Formula & Symmetry & Case & Theory & Result \\
\hline
Rb$_{2}$LiIrH$_{6}$ & P-3m1 & - & r2SCAN & magnitude of C$_{Q}$(Li) 0.306 MHz; highest pure quadrupole resonance frequency of lithium 0.153 MHz; electric field gradient V$_{zz}$ at H 1.14 ×10²¹ V/m²; η$_{Q}$(H) 0.11; magnitude of C$_{Q}$(H) 0.079 MHz; highest pure quadrupole resonance frequency of hydrogen 0.062 MHz \\
CoFeGe2O6 & C2/c & at 600 K & r2SCAN+U & upper cut-off frequency enclosing 50% of the integrated spectral thermal conductivity κ(ω) 68 cm-1; upper cut-off frequency enclosing 90% of the integrated spectral thermal conductivity κ(ω) 199 cm-1 \\